Computed values

At the PBE+SOC level, TlCl (thallium chloride) (Fm$\bar{3}$m, cubic) shows a cell volume V (Z = 4) of 276.4 Å³.

According to PBEsol, SrHfO3 (Pnma) has a cell volume V (20 atoms) of 269.6 Å³ and a volume per atom of 13.48 Å³.

At the PBEsol level, CaMg$_{2}$Bi$_{2}$ (P$\bar{3}$m1, trigonal) shows a cell volume V (5 atoms) of 147.4 Å³ and a volume per atom of 29.48 Å³.

At the vdW-DF2 level, HfAu (P4/nmm, tetragonal) shows a cell volume V of 84.80 Å³, a number of atoms in the cell of 4 and a volume per atom of 21.20 Å³.